Calculated properties

With r2SCAN+rVV10 with HSE06 band edges, we obtain for Se_{Cd} in Cd₄SSe₃ [Pmn2₁, #31] (site 2a at 0 0.83 0.48) (remark: further charges may be stable) a zero-phonon line for electron capture in charge state +1 of 1.19 eV, a relaxation energy E_rel (electron capture, initial charge +1) of 0.49 eV, a ⟨ħω⟩ (e⁻ capture, initial q = +1) of 20 meV, a lower bound on the electron–phonon coupling strength (Huang–Rhys S) for electron capture at defect charge +1 of 25.1, a classical barrier for nonradiative electron capture in the +1 charge state of 0.25 eV and an emission peak energy for radiative electron capture in charge state +1 of 0.70 eV.
With HSE06 hybrid DFT, we obtain for Cu₂Se₃Si [Cc, #9] a calculated minimum direct energy gap of 1.45 eV.
Calculations on n-type carriers in F₆Sn₂Zn [P2₁/c, #14] with HSE06 with spin–orbit coupling yield a Seebeck coefficient S at T = 900 K and doping concentration 1e+18 cm⁻³ of -732 μV/K, a Seebeck coefficient S at T = 900 K and doping concentration 1e+19 cm⁻³ of -533 μV/K, a Seebeck coefficient S at T = 900 K and doping concentration 1e+20 cm⁻³ of -336 μV/K and a Seebeck coefficient S at T = 900 K and doping concentration 1e+21 cm⁻³ of -149 μV/K.
With r2SCAN meta-GGA, we obtain for Al₉Ir₃Sc₂ [Cmcm, #63] a Re(ε) at 633 nm of 11 and an ε″(633 nm) of 20.